{"compound": "Al1 Si2 Y2", "space_group": "Immm", "system": "Si hopping between interstitial positions, path: the easiest", "method": "r2SCAN on a learned potential's paths", "migration barrier E_m [eV]": 1.26}